At the DFT (r2SCAN) level, Al$_{8}$O$_{14}$Si (Pmc2$_{1}$, No. 26) shows a refractive index for light polarized along the a axis of 1.641, a n$_{b}$ of 1.615 and a refractive index for light polarized along the c axis of 1.615.
At the DFT (r2SCAN) level, Ag$_{2}$HgS$_{3}$SeSi (Cm, No. 8) shows a refractive index for light polarized at θ = 3° from z and φ = 180° from x of 2.611, a n$_{b}$ of 2.684 and a refractive index for light polarized at θ = 87° from z and φ = 0° from x of 2.785.
At the DFT (r2SCAN) level, BaGa2SiS6 (P1) shows a refractive index for light polarized at θ = 36° from z and φ = −112° from x of 2.233, a refractive index for light polarized at θ = 89° from z and φ = −21° from x of 2.238 and a refractive index for light polarized at θ = 54° from z and φ = 70° from x of 2.294.
According to r²SCAN and r²SCAN+rVV10, Ag2CdSiSe4 (I-42m) has a n (E ⊥ c) of 2.680 and a refractive index for light polarized along the c axis of 2.698.